{"compound": "Ga4CaSrO8", "space_group": "Imm2, #44", "method": "DFT-r2SCAN", "remark": "signs depend on the cell's orientation", "second-harmonic coefficient (d33) [pm/V]": -1.50, "second-harmonic coefficient (d32) [pm/V]": 0.90, "second-harmonic coefficient (d31) [pm/V]": 0.47}
{"compound": "Lu3Y13O24", "space_group": "C2", "method": "DFT-r2SCAN", "remark": "signs depend on the cell's orientation", "second-harmonic coefficient (d23) [pm/V]": 0.24, "second-harmonic coefficient (d16) [pm/V]": -0.18, "second-harmonic coefficient (d22) [pm/V]": -0.06, "second-harmonic coefficient (d14) [pm/V]": 0.01}
{"compound": "B2SeS2", "space_group": "I41md, #109", "method": "DFT-r2SCAN", "remark": "signs depend on the cell's orientation", "second-harmonic coefficient (d33) [pm/V]": 3.76, "second-harmonic coefficient (d31) [pm/V]": 2.39}
{"compound": "epsilon-GaTe", "method": "DFT-r2SCAN", "remark": "signs depend on the cell's orientation", "second-harmonic coefficient (d22) [pm/V]": -54.5}
{"compound": "ScGe2TaO8", "space_group": "I-4m2", "method": "DFT-r2SCAN", "remark": "signs depend on the cell's orientation", "second-harmonic coefficient (d31) [pm/V]": 1.62}
{"compound": "FeSi4P4", "space_group": "P1, #1", "method": "DFT-r2SCAN", "remark": "signs depend on the cell's orientation", "second-harmonic coefficient (d22) [pm/V]": -33.6, "second-harmonic coefficient (d11) [pm/V]": -26.0, "second-harmonic coefficient (d33) [pm/V]": -16.1, "second-harmonic coefficient (d16) [pm/V]": -11.3, "second-harmonic coefficient (d32) [pm/V]": -11.2, "second-harmonic coefficient (d14) [pm/V]": -7.79}
{"compound": "ZrIn3F7", "space_group": "P1, #1", "method": "DFT-r2SCAN", "remark": "signs depend on the cell's orientation", "second-harmonic coefficient (d32) [pm/V]": -1.24, "second-harmonic coefficient (d22) [pm/V]": 1.22, "second-harmonic coefficient (d13) [pm/V]": -1.00, "second-harmonic coefficient (d12) [pm/V]": -0.26}
{"compound": "K2SrCdSb2", "space_group": "Pmc21", "method": "DFT-r2SCAN", "remark": "signs depend on the cell's orientation", "second-harmonic coefficient (d33) [pm/V]": 76.4, "second-harmonic coefficient (d32) [pm/V]": -30.1, "second-harmonic coefficient (d31) [pm/V]": 12.8}
{"compound": "Sc6Ba5O14", "space_group": "Cmc21, #36", "method": "DFT-r2SCAN", "remark": "signs depend on the cell's orientation", "second-harmonic coefficient (d31) [pm/V]": 1.40, "second-harmonic coefficient (d32) [pm/V]": -1.18, "second-harmonic coefficient (d33) [pm/V]": -0.10}
{"compound": "WSr3O6", "space_group": "Cc, #9", "method": "DFT-r2SCAN", "remark": "signs depend on the cell's orientation", "second-harmonic coefficient (d11) [pm/V]": 0.92, "second-harmonic coefficient (d32) [pm/V]": -0.36, "second-harmonic coefficient (d13) [pm/V]": -0.28, "second-harmonic coefficient (d12) [pm/V]": 0.19, "second-harmonic coefficient (d31) [pm/V]": -0.12, "second-harmonic coefficient (d33) [pm/V]": 0.06}
{"compound": "TaCu2AgSe4", "space_group": "P-42m, #111", "method": "DFT-r2SCAN", "remark": "signs depend on the cell's orientation", "second-harmonic coefficient (d14) [pm/V]": -6.01}
{"compound": "GaBiO2S", "space_group": "P4mm, #99", "method": "DFT-r2SCAN", "remark": "signs depend on the cell's orientation", "second-harmonic coefficient (d31) [pm/V]": -15.9, "second-harmonic coefficient (d33) [pm/V]": 5.03}